With HSE06+D3, we obtain for chalcopyrite copper gallium disulfide [#122] (remark: the highest polar mode's) a TO phonon at Γ of 385 cm⁻¹.

With OFR2, we obtain for α-elemental tin a TO phonon at Γ of 186 cm⁻¹ and a LO phonon at Γ of 186 cm⁻¹. When it is measured, the zone-centre TO phonon is 6 THz (α, 90 K, inelastic neutron scattering) and the zone-centre LO phonon is 6 THz (α, 90 K, inelastic neutron scattering).

With PET-OMAD, harmonic, on a structure that the potential relaxed and DFT didn't, we obtain for zinc-blende AlAs [F-43m] a TO phonon at Γ of 350 cm⁻¹. Experimentally, it has a zone-centre TO phonon of 361 cm⁻¹.

With MS2, we obtain for cubic zirconium oxide a TO phonon at Γ of 241 cm⁻¹. Experimentally, ZrO2 (Fm-3m) has a zone-centre TO phonon of 354 cm⁻¹ (fluorite).